Simulation summary

compound	symmetry	theory	result
orthorhombic IrCuAl2	Cmme, orthorhombic	DFT (r2SCAN)	unit cell volume (16 atoms) 212.6 Å³; volume per atom 13.29 Å³
AuIrS2	R-3m	vdW-DF3-opt2	unit cell volume (hexagonal axes, Z = 3) 230.8 Å³
triclinic NbI5Cl6	P-1, triclinic	r2SCAN+rVV10	unit cell volume 418.9 Å³; number of formula units Z 1; volume per atom 34.91 Å³
orthorhombic NiCdO4	Imma, orthorhombic	PET-OMAD-S (machine-learned potential)	unit cell volume (Z = 4) 347.0 Å³
monoclinic Cu2HgSiTeS3	Cm, monoclinic	DFT (r2SCAN)	unit cell volume (16 atoms) 340.3 Å³; volume per atom 21.27 Å³
rock-salt PbSe	-	rVV10	unit cell volume 244.5 Å³; number of formula units Z 4
orthorhombic InGa4P2As3	Imm2, orthorhombic	DFT (PBEsol)	unit cell volume 451.2 Å³; number of atoms in the cell 20; volume per atom 22.56 Å³
NaIn(TeO3)2	Pbca	rev-vdW-DF2	unit cell volume 1208 Å³; number of formula units Z 8; volume per atom 15.10 Å³
orthorhombic Mn3Fe2NiAl6	Cmmm, orthorhombic	MACE-MPA-0 (machine-learned potential)	unit cell volume 299.2 Å³; number of atoms in the cell 24
BiSbS3	Pnma	r2SCAN+rVV10	unit cell volume 496.0 Å³; number of formula units Z 4; volume per atom 24.80 Å³
tetragonal Ba3TiO5	P4/ncc, tetragonal	DFT (r2SCAN)	unit cell volume (36 atoms) 643.7 Å³
hexagonal GaAlBAs3	P6_3mc, hexagonal	PBE+D3(BJ)	unit cell volume (12 atoms) 214.2 Å³